| Formula | Space group | Functional | Result |
|---|---|---|---|
| TiWAlC | P-6m2, No. 187 | PET-MAD-S 1.6 (machine-learned potential) | second-order elastic constant C44 133.7 GPa; Poisson's ratio (Voigt–Reuss–Hill average) 0.200; isotropic aggregate V_P 6.257 km s⁻¹; polycrystalline transverse sound velocity 3.834 km s⁻¹; Debye temperature from elastic wave velocities 530.8 K |
| LiZrIrSn | F-43m, No. 216 | DFT-r2SCAN | second-order elastic constant C44 102.6 GPa; Poisson's ratio (Voigt–Reuss–Hill average) 0.277; isotropic aggregate V_P 5.012 km s⁻¹; polycrystalline transverse sound velocity 2.786 km s⁻¹; Debye temperature from elastic wave velocities 360.4 K |
| Zr2NiGa3 | R-3m, No. 166 | PET-OMat-S (machine-learned potential) | second-order elastic constant C44 75.97 GPa; Poisson's ratio (Voigt–Reuss–Hill average) 0.246; isotropic aggregate V_P 5.389 km s⁻¹; polycrystalline transverse sound velocity 3.129 km s⁻¹; Debye temperature from elastic wave velocities 406.6 K |
| KTiTe2 | R3m, No. 160 | PET-OMat-S (machine-learned potential) | second-order elastic constant C44 18.98 GPa; Poisson's ratio (Voigt–Reuss–Hill average) 0.264; isotropic aggregate V_P 3.528 km s⁻¹; polycrystalline transverse sound velocity 1.999 km s⁻¹; Debye temperature from elastic wave velocities 211.7 K |
| Ag2Au2SnSb | P4mm, No. 99 | MACE-MPA-0 (machine-learned potential) | second-order elastic constant C44 16.58 GPa; Poisson's ratio (Voigt–Reuss–Hill average) 0.403; isotropic aggregate V_P 2.895 km s⁻¹; polycrystalline transverse sound velocity 1.169 km s⁻¹; Debye temperature from elastic wave velocities 142.3 K |
| BeHg3S2Te2 | R3m, No. 160 | DFT-r2SCAN | second-order elastic constant C44 10.04 GPa; Poisson's ratio (Voigt–Reuss–Hill average) 0.370; isotropic aggregate V_P 3.154 km s⁻¹; polycrystalline transverse sound velocity 1.433 km s⁻¹; Debye temperature from elastic wave velocities 159.7 K |
| H4MnP3NS6 | R3 | DFT-PBEsol | second-order elastic constant C44 6.49 GPa; maximum local spin moment 4.140 μ_B; Poisson's ratio (Voigt–Reuss–Hill average) 0.270; isotropic aggregate V_P 4.040 km s⁻¹; polycrystalline transverse sound velocity 2.267 km s⁻¹; Debye temperature from elastic wave velocities 296.1 K |
| YPdP | F-43m, No. 216 | DFT (LDA) | second-order elastic constant C44 45.61 GPa; Poisson's ratio (Voigt–Reuss–Hill average) 0.359; isotropic aggregate V_P 5.288 km s⁻¹; polycrystalline transverse sound velocity 2.483 km s⁻¹; Debye temperature from elastic wave velocities 310.2 K |
| SnIn4Se7 | P-3m1, No. 164 | rev-vdW-DF2 | second-order elastic constant C44 13.11 GPa; Poisson's ratio (Voigt–Reuss–Hill average) 0.300 |
| AuAlSiSe4 | I-4 | MACE-MPA-0 (machine-learned potential) | second-order elastic constant C44 18.82 GPa; Poisson's ratio (Voigt–Reuss–Hill average) 0.311; isotropic aggregate V_P 3.312 km s⁻¹; polycrystalline transverse sound velocity 1.733 km s⁻¹; Debye temperature from elastic wave velocities 197.6 K |
| Sc2NbMo3 | R-3m, No. 166 | PET-MAD-S 1.6 (machine-learned potential) | second-order elastic constant C44 50.34 GPa; Poisson's ratio (Voigt–Reuss–Hill average) 0.319; isotropic aggregate V_P 5.604 km s⁻¹; polycrystalline transverse sound velocity 2.891 km s⁻¹; Debye temperature from elastic wave velocities 363.4 K |
| Zr3IrRhNiAl3 | P-6, No. 174 | PET-OMat-S (machine-learned potential) | second-order elastic constant C44 86.51 GPa; Poisson's ratio (Voigt–Reuss–Hill average) 0.341; isotropic aggregate V_P 5.233 km s⁻¹; polycrystalline transverse sound velocity 2.568 km s⁻¹; Debye temperature from elastic wave velocities 334.3 K |